Calculated properties

C23H14Br2O [No. 2] was studied in r²SCAN+rVV10 shifted to the HSE06 gap, where its 589 nm refractive index along an indicatrix axis inclined at 40° to b equals 1.70, its refractive index at 589 nm normal to the ab plane equals 2.09 and its refractive index for 589 nm light polarised at an angle of 16° to the a-axis equals 2.17. Within r²SCAN+rVV10 shifted to the HSE06 gap, NiGeS3 [No. 38] is found to have a refractive index along the a axis at 589 nm of 2.70, a refractive index at 589 nm for light polarized along b of 2.69 and a refractive index nc at 589 nm of 2.25. Within r²SCAN shifted to the HSE06 gap, K2IF5 [P-1] is found to have a refractive index for 589 nm light polarised at an angle of 39° to the a-axis of 1.43, a refractive index for 589 nm light polarised at an angle of 51° to the a-axis of 1.64 and a 589 nm refractive index along an indicatrix axis inclined at 36° to b of 1.64. Within r²SCAN+rVV10 shifted to the HSE06 gap, C16H12ClFO2S [No. 2] is found to have a refractive index for 589 nm light polarised at an angle of 22° to the a-axis of 1.61, a 589 nm refractive index along an indicatrix axis inclined at 25° to b of 1.96 and a n(589 nm) at 24° from c of 2.34.